Simulation summary

Calculations on Co4PdPt3 (space group P-6m2) with DFT (PBEsol) yield a unit-cell volume (Z = 1) of 103.9 Å³.

Calculations on Y3PSb2 (space group P-3m1) with AM05 yield a volume of the conventional unit cell of 157.9 Å³, a number of formula units Z of 1 and a volume per atom of 26.31 Å³.

Calculations on CuNiBa6 (space group P-31c) with DFT-LDA yield a conventional cell volume of 687.9 Å³ and a number of formula units Z of 2.

Calculations on IrHf3Zr2 (space group R-3m) with mBEEF yield a volume of the unit cell (hexagonal axes) of 369.9 Å³, a number of atoms in the cell of 18 and a volume per atom of 20.55 Å³.

Calculations on Cs3K3Gd2Cl12 (space group P1) with r²SCAN+rVV10 yield a volume of the unit cell (20 atoms) of 666.8 Å³.

With r2SCAN meta-GGA, we obtain for Ga2Au3Sr2 (space group Cmcm) a cell volume of 651.6 Å³ and a number of atoms in the cell of 28.

With r2SCAN meta-GGA, we obtain for Ba2ZnF6 (space group I4/mmm) a cell volume (Z = 2) of 271.3 Å³ and a volume per atom of 15.07 Å³.

Calculations on AgAuMgBa (space group R3m) with PET-MAD-S 1.6 (machine-learned potential) yield a unit-cell volume (hexagonal axes, Z = 3) of 330.8 Å³.

Calculations on Sn3Cd2O8 (space group C2/m) with r2SCAN meta-GGA yield a volume of the conventional unit cell (Z = 2) of 353.3 Å³.

Calculations on L12 Pd3Co with r2SCAN meta-GGA yield a volume of the conventional unit cell (Z = 1) of 56.96 Å³ and a volume per atom of 14.24 Å³.

With DFT (PBEsol), we obtain for LTO CuLa2O4 a volume of the unit cell (28 atoms) of 373.7 Å³.

With DFT (PBE), we obtain for PtCu3 (space group Pm-3m) a volume of the unit cell of 51.82 Å³, a number of formula units Z of 1 and a volume per atom of 12.95 Å³.

Calculations on In3AlGaN5 (space group Cm) with vdW-DF-C09 yield a cell volume of 275.7 Å³ and a number of formula units Z of 2.

Calculations on delta-TiH2 with MACE-MPA-0 (machine-learned potential) yield a unit-cell volume (12 atoms) of 85.09 Å³.

Calculations on Mg4NAsCl2 (space group I-4m2) with DFT (PBEsol) yield a unit cell volume of 281.4 Å³ and a number of formula units Z of 2.

With MACE-MPA-0 (machine-learned potential), we obtain for Ca4O2TeSe (space group Amm2) a unit-cell volume of 367.9 Å³ and a number of formula units Z of 2.

With r2SCAN meta-GGA, we obtain for In2Ti3Li (space group P4/mmm) a cell volume V (6 atoms) of 112.1 Å³.

Calculations on Ge2C (space group Imma) with DFT (PBE) yield a volume of the unit cell of 194.1 Å³ and a number of atoms in the cell of 12.

With DFT-LDA, we obtain for HgPb3S4 (space group R-3m) a cell volume (hexagonal axes) of 573.5 Å³ and a number of atoms in the cell of 24.

With PBE+D3, we obtain for GaAlO3 (space group R3c) a unit cell volume (hexagonal axes, Z = 6) of 279.6 Å³.

Calculations on Cd3BeMg2Se6 (space group P3m1) with DFT (PBEsol) yield a volume of the unit cell of 308.0 Å³, a number of atoms in the cell of 12 and a volume per atom of 25.67 Å³.

With PET-OMAD-S+D3(BJ) (machine-learned potential), we obtain for C8H10ClN3O (space group P-1) (remark: doubtful: it relaxed to a cell whose proportions differ from the given one's by over 8%) a unit cell volume (46 atoms) of 441.6 Å³.

Calculations on W4TaSi10 (space group I4/mmm) with r2SCAN meta-GGA yield a volume of the unit cell (30 atoms) of 408.3 Å³ and a volume per atom of 13.61 Å³.

Calculations on GeTiO4 (space group Cmmm) with DFT-LDA yield a volume of the conventional unit cell of 116.2 Å³ and a number of formula units Z of 2.